Task: estimate the r²SCAN result for monoclinic Bi₂O₁₁Te₄.
Answer: mean Bader charge (Bi) 2.07 e, mean Bader charge (Te) 2.39 e and mean Bader charge (O) -1.25 e

Q: What does HSE06 give for C5H4O4N2 [P21]?
A: The calculated least direct gap is 2.93 eV and the calculated band gap with spin-orbit coupling is 2.82 eV.